DFT results

formula  space group  case  theory  remark  calculated band-gap energy [eV]  experiment
trigonal AuInNi<sub>2</sub>Sb  P3m1  -  HSE06  -  0.00  -
monoclinic LiO<sub>2</sub>Pr  P2<sub>1</sub>/c  -  HSE06  4f levels left out  4.96  -
tetragonal AsCu<sub>3</sub>Te<sub>4</sub>  I-42m  under +4.5% shear between [110] and [001]  optB88-vdW  -  0.00  -
TlAg2RuCl6  R-3  -  HSE06  -  1.82  -
monoclinic AgPd<sub>5</sub>  C2/m  ε<sub>biax</sub> = +2% in the (001) plane  HSE06  -  0.00  -
1T-hafnium disulfide  P-3m1  +3% strain along [1-100], no Poisson relaxation  DSH  -  1.99  unstrained HfS2 (P-3m1): band gap 1.96 eV (indirect)
orthorhombic Mg<sub>2</sub>S<sub>2</sub>SeZn  Cmc2<sub>1</sub>  -  HSE06  -  3.86  -
Mg2CoRuP2  Ibam  -  r2SCAN  -  0.00  -